With MACE-MPA-0 (machine-learned potential), we obtain for tetragonal Pb₂TeS in P4/mmm, tetragonal a unit-cell volume of 110.7 Å³ and a number of formula units Z of 1.
With GFN1-xTB (tight binding), we obtain for rhombohedral In₅P₂As₂Sb in R3m, rhombohedral a unit cell volume (hexagonal axes) of 856.1 Å³, a number of atoms in the cell of 30 and a volume per atom of 28.54 Å³.
Calculations on K5Sr2Bi3 in I4/mmm with PBE yield a unit-cell volume (Z = 2) of 899.0 Å³ and a volume per atom of 44.95 Å³.
Calculations on tetragonal cesium yttrium copper phosphide Cs₂YCuP₂ in P4̄m2, tetragonal with r2SCAN+rVV10 yield a unit cell volume (Z = 1) of 172.3 Å³.
Calculations on monoclinic PbSnSSe in P2/m, monoclinic with PBEsol yield a volume of the conventional unit cell (Z = 2) of 207.9 Å³.
With r2SCAN+SOC, we obtain for monoclinic TaPd₅ intermetallic in P2/m, monoclinic a cell volume V (Z = 1) of 90.97 Å³.
With r2SCAN+rVV10, we obtain for orthorhombic As₂S₃ in Pna2₁, orthorhombic a volume of the unit cell of 499.6 Å³ and a number of formula units Z of 4.
With r²SCAN, we obtain for orthorhombic Sc₃B₅C in Cmcm, orthorhombic a unit cell volume (Z = 4) of 347.4 Å³.